DFT results

[r2SCAN+rVV10] Na3Ca2BiO6 (Fddd, orthorhombic): unit-cell volume = 1264 Å³, number of atoms in the cell = 96
[DFT (PBEsol)] Tl2Ga2SeTe3 (Pma2, orthorhombic): conventional cell volume (16 atoms) = 467.5 Å³, volume per atom = 29.22 Å³
[DFT (PBEsol)] MgS (F-43m): volume of the unit cell (Z = 4) = 180.2 Å³
[DFT (r2SCAN)] RbBrF2 (R-3m): unit-cell volume (hexagonal axes, 12 atoms) = 323.1 Å³
[r2SCAN+rVV10] ZnIn2TeS3 (Pm, monoclinic): volume of the conventional unit cell (14 atoms) = 353.8 Å³
[PET-OMat-S (machine-learned potential)] Sr2Fe3O5 (Cmmm, orthorhombic): unit cell volume (Z = 2) = 289.5 Å³, volume per atom = 14.48 Å³
[DFT (r2SCAN)] K2ZnPdF6 (P4/mmm, tetragonal): volume of the unit cell (20 atoms) = 289.0 Å³
[PET-MAD-S 1.6 (machine-learned potential)] BaSr3Pd (I4mm, tetragonal): unit-cell volume = 470.7 Å³, number of formula units Z = 2
[r2SCAN+rVV10] 1T-WSe2 (P-3m1): cell volume = 62.52 Å³, number of formula units Z = 1
[DFT (r2SCAN)] Zr2MnIr2CoAl2 (P-4m2, tetragonal) (remark: doubtful): volume of the conventional unit cell = 126.1 Å³, number of atoms in the cell = 8, volume per atom = 15.76 Å³
[r2SCAN+U] RaNiO3 (Pnma, orthorhombic): volume of the unit cell (Z = 4) = 353.2 Å³
[PET-OMat-S (machine-learned potential)] Mn2InSn (P4/mmm, tetragonal) (remark: not the ground state): unit cell volume = 71.90 Å³, number of atoms in the cell = 4
[r2SCAN+rVV10] MgInPTe (Pmn21, orthorhombic): cell volume V = 231.6 Å³, number of formula units Z = 2
[DFT (r2SCAN)] Co3RuNi4Si4 (Pm, monoclinic): volume of the unit cell (Z = 1) = 132.6 Å³
[DFT (r2SCAN)] Co4PtRh3 (R3m, rhombohedral): unit cell volume (hexagonal axes, Z = 3) = 307.1 Å³
[BEEF-vdW] Sc4ZrZn5 (P4/mmm, tetragonal): unit cell volume (Z = 1) = 189.4 Å³